Simulation summary

Q: What does r2SCAN+rVV10 give for a fcc Au(111)/orthorhombic Si2N2O(010) junction (remark: this method failed a lab check: work of separation)?
A: The work of separation (WoS) is 1.23 J/m^2.

Task: estimate the r2SCAN+rVV10 result for a cubic Y2Ti2O7(110)/cubic CdS(110) junction.
Answer: work of separation (WoS) 0.497 J/m^2, shortest film–substrate distance 2.19 angstrom and interface dipole Δ -0.793 eV

Task: estimate the r2SCAN+rVV10 result for a fcc Al(100)/hexagonal Zr5Al3C(10-10) junction.
Answer: work of separation (WoS) 3.13 J/m^2, shortest film–substrate distance 2.60 angstrom and contact potential difference (CPD) -0.349 eV

Q: What does r2SCAN+rVV10 give for a monoclinic TaSb2(001)/hexagonal ZnO(11-20) junction (remark: this method failed a lab check: work of separation)?
A: The work of separation (WoS) is 2.05 J/m^2.

Task: estimate the r2SCAN+rVV10 result for an orthorhombic Y3TaO7(110)/orthorhombic AgCu2PS4(010) junction.
Answer: work of separation (WoS) 1.00 J/m^2, shortest film–substrate distance 1.99 angstrom and interface dipole Δ -1.10 eV

Task: estimate the r2SCAN+rVV10 result for a cubic VN(100)/tetragonal Sn(110) junction.
Answer: work of separation (WoS) 0.92 J/m^2, shortest film–substrate distance 2.84 angstrom and contact potential difference (CPD) -0.76 eV

Q: What does r2SCAN+rVV10 give for a hexagonal Cd(0001)/rock-salt MgO(100) junction (remark: this method failed a lab check: work of separation)?
A: The work of separation (WoS) is 0.509 J/m^2.

Task: estimate the r2SCAN+rVV10 result for Pm-3m CsAu(100) on I4/mmm Sr3Ti2O7(001).
Answer: work of separation (WoS) 0.33 J/m^2, shortest film–substrate distance 3.13 angstrom and interface dipole Δ 0.83 eV

Task: estimate the r2SCAN+rVV10 result for F-43m InP(100) on Cmcm Sr3Sn2O7(100).
Answer: work of separation (WoS) 1.00 J/m^2, shortest film–substrate distance 2.16 angstrom and interface dipole Δ 2.11 eV

Task: estimate the r2SCAN+rVV10 result for a CsCl-type HoHg(100)/L12 Ni3Si(100) junction.
Answer: work of separation (WoS) 4.22 J/m^2, shortest film–substrate distance 2.40 angstrom and contact potential difference (CPD) -1.64 eV

Task: estimate the r2SCAN+rVV10 result for a tetragonal MnIr(101)/fcc Rh(111) junction.
Answer: work of separation (WoS) 5.20 J/m^2, shortest film–substrate distance 2.65 angstrom and contact potential difference (CPD) -0.237 eV

Q: What does r2SCAN+rVV10 give for a fcc Au(111)/tetragonal Mo5Ge3(110) junction?
A: The work of separation (WoS) is 2.93 J/m^2, the shortest film–substrate distance is 2.69 angstrom and the contact potential difference (CPD) is 0.854 eV.

Q: What does r2SCAN+rVV10 give for a tetragonal Fe2B(101)/hexagonal WC(10-10) junction?
A: The work of separation (WoS) is 4.37 J/m^2, the shortest film–substrate distance is 1.61 angstrom and the contact potential difference (CPD) is -1.21 eV.

Task: estimate the r2SCAN+rVV10 result for the NaTaO3(001) (orthorhombic perovskite structure)–Ga(010) interface (remark: this method failed a lab check: a work of adhesion's change between two substrates).
Answer: interfacial cleavage energy 0.86 J/m^2, work of adhesion Wad (at most 2γ_metal) 0.86 J/m^2 and equilibrium contact angle 111 deg

Q: What does r2SCAN+rVV10 give for a MoSi2-type OsAl2(001)/stannite Cu2CdSnTe4(001) junction?
A: The work of separation (WoS) is 1.53 J/m^2, the shortest film–substrate distance is 2.46 angstrom and the interface dipole Δ is -1.18 eV.

Task: estimate the r2SCAN+rVV10 result for a hexagonal Zr3Al3C5(0001)/cubic LaTe(100) junction.
Answer: work of separation (WoS) 1.56 J/m^2, shortest film–substrate distance 2.55 angstrom and contact potential difference (CPD) 1.67 eV

Task: estimate the r2SCAN+rVV10 result for a hexagonal Hf(0001)/L12 NbRh3(111) junction.
Answer: work of separation (WoS) 5.19 J/m^2, shortest film–substrate distance 2.55 angstrom and contact potential difference (CPD) -0.40 eV

Task: estimate the r2SCAN+rVV10 result for the Si-terminated V3Si(111) (A15 structure)–TiN(001) interface.
Answer: interfacial cleavage energy 2.53 J/m^2, work of adhesion Wad (at most 2γ_metal) 2.53 J/m^2, equilibrium contact angle 65 deg and interlayer distance at the interface 1.75 angstrom

Task: estimate the r2SCAN+rVV10 result for R-3m PdCoO2(0001) on P63/mmc MoSe2(0001) (remark: this method failed a lab check: work of separation).
Answer: work of separation (WoS) 2.13 J/m^2

Task: estimate the r2SCAN+rVV10 result for an orthorhombic RuB2(110)/orthorhombic Sb2Se3(101) junction (remark: this method failed a lab check: work of separation).
Answer: work of separation (WoS) 1.36 J/m^2

Task: estimate the r2SCAN+rVV10 result for a cubic ThN(100)/spinel MgSc2S4(110) junction (remark: this method failed a lab check: work of separation).
Answer: work of separation (WoS) 1.30 J/m^2

Q: What does r2SCAN+rVV10 give for Nb(110) on TiC(001) (rock salt structure)?
A: The interfacial cleavage energy is 3.83 J/m^2, the work of adhesion Wad (at most 2γ_metal) is 3.83 J/m^2, the equilibrium contact angle is 57.1 deg and the interlayer distance at the interface is 1.52 angstrom.

Task: estimate the r2SCAN+rVV10 result for a hexagonal Tm(0001)/hexagonal Hf2S(0001) junction, fit 2.
Answer: work of separation (WoS) 3.53 J/m^2, shortest film–substrate distance 2.55 angstrom and contact potential difference (CPD) -2.55 eV

Task: estimate the r2SCAN+rVV10 result for a phase III KNO3(11-20)/tetragonal SmSF(001) junction.
Answer: work of separation (WoS) 0.45 J/m^2, shortest film–substrate distance 2.46 angstrom and interface dipole Δ -1.71 eV